First-principles data

Formula; Space group; Method; Result
AsBeNa; #194; r2SCAN; "isochoric heat capacity C_V at T = 50 K 16.2 J/(mol K); isochoric heat capacity C_V at T = 100 K 36.9 J/(mol K); isochoric heat capacity C_V at T = 200 K 55.2 J/(mol K); isochoric heat capacity C_V at T = 298 K 63.6 J/(mol K); isochoric heat capacity C_V at T = 600 K 71.4 J/(mol K); isochoric heat capacity C_V at T = 1000 K 73.5 J/(mol K)"
Sc2GaGe; Amm2; r2SCAN; "energy above the convex hull 1 meV/atom; cohesion energy 4.52 eV per atom; density of states at the Fermi level 0.61 per eV per atom; unrenormalized Sommerfeld coefficient γ_0 5.76 mJ/(mol K²); density 4.96 g cm⁻³"
TiCu2Au2; C2/m; r2SCAN; "energy above the convex hull 76 meV/atom; cohesion energy 4.08 eV per atom; density of states at the Fermi level 0.46 per eV per atom; unrenormalized Sommerfeld coefficient γ_0 5.45 mJ/(mol K²); density 12.83 g cm⁻³; formation energy with SOC -0.243 eV per atom"
Ti2CoNi2Si4; P3m1; PBEsol+DMFT; Sommerfeld coefficient γ 7.038 mJ/(mol K²)